Calculated properties

r²SCAN+rVV10 gives Bi3Ba4 (space group I-43d) a total magnetic moment per formula unit of 0.00 μ_B.
r²SCAN+rVV10 gives Ba2TeI2 (space group P-3m1) a total spin moment per formula unit of 0.00 μB.
r²SCAN+rVV10 predicts that RhBaNa (space group Cmcm) (remark: the magnetic order is undecided) has a magnetic moment of 0.00 μB per formula unit.
r2SCAN gives FeMnAs (space group Pnma) (remark: the magnetic order is undecided) a total spin moment per formula unit of 3.98 μB.
r2SCAN predicts that Ti3GaO8 (space group Immm) has a total spin moment per formula unit of 0.00 μB.
r2SCAN predicts that Sc2SnSe (space group R-3m) has a magnetic moment per formula unit of 0.00 μB.
r2SCAN predicts that Be5Ni4P (space group R-3m) has a total magnetic moment per formula unit of 0.00 μ_B.
BLYP predicts that Pb2RuCaO6 (space group R-3) has a total magnetic moment of 1.84 μB/formula unit.
vdW-DF3-opt2 predicts that CuBi2S2Cl3 (space group C2/m) has a net moment per formula unit of 0.00 μB.
r2SCAN gives NiNb2O6 (space group P-1) a total spin moment per formula unit of 2.00 μB.
r2SCAN gives Ni3Ca2Ge2Si2 (space group Cmcm) a net magnetic moment of 0.00 μB/formula unit.
r2SCAN gives Rh8LiNa15F48 (space group P3) (remark: the magnetic order is undecided) a magnetic moment per formula unit of 0.01 μB.
PBEsol gives HfVSi (space group Pnma) a magnetic moment of 0.00 μB per formula unit.
PBEsol predicts that Ni8N (space group P42/mnm) (remark: another spin order may be lower) has a magnetic moment per formula unit of 2.51 μB.
r2SCAN gives Ti2TlCBi2 (space group P63/mmc) a total magnetic moment of 0.00 μB/formula unit.
r2SCAN predicts that Mn6CrGe6 (space group P6/mmm) has a total magnetic moment per formula unit of 9.84 μB.
r2SCAN gives Mo3MnP4 (space group P-6m2) (remark: another spin order may be lower) a net moment of 1.58 μB/formula unit.
PBE predicts that FeCsF3 (space group Imm2) has a total moment μ_tot of 4.0 μB per formula unit.
PBEsol gives FeB (iron monoboride) (space group Pnma) a total magnetic moment of 1.11 μB/formula unit.
HSE12s gives BaSrFe2O6 (space group P4/mmm) a magnetic moment of 8.0 μB/formula unit.
HSE06 predicts that LiLuO2 (space group Pnma) has a magnetic moment of 0.00 μB/formula unit.
optB86b-vdW+SOC predicts that PtMn2Ge (space group P4/mmm) (remark: other calculations of this phase find no net moment) has a magnetic moment per formula unit of 6.14 μB.
r2SCAN gives OsK3O5 (space group P3121) (remark: the magnetic order is undecided) a total magnetic moment of 1.00 μB per formula unit.
r2SCAN predicts that SnTiO4 (space group P2/c) has a net moment of 0.00 μB/formula unit.
r²SCAN+U predicts that NiCu2NaCl6 (space group P-1) has a net moment of 0.00 μB/formula unit.
PBEsol+SOC gives Ru4MoGe3 (space group I4/mmm) (remark: another spin order may be lower) a magnetic moment of 1.52 μB per formula unit.
HSE06+D3 predicts that AuSiP (space group R3m) has a magnetic moment of 0.00 μB per formula unit.
r²SCAN+D3(BJ) predicts that V2TiHfSe2Te6 (space group P1) (remark: another spin order may be lower) has a net moment per formula unit of 2.93 μB.
PBEsol gives GaRhGd (space group P-62m) (remark: another spin order may be lower) a magnetic moment of 7.05 μB/formula unit.
r2SCAN predicts that Fe2Ta3Si (space group C2/m) (remark: the magnetic order is undecided) has a magnetic moment of 0.00 μB per formula unit.
r²SCAN+rVV10 gives NaH8BC4O4 (space group C2/c) a net moment of 0.00 μB/formula unit.
r2SCAN predicts that CeAuAl3 (space group I4mm) (remark: the magnetic order is undecided) has a magnetic moment of 0.00 μB/formula unit.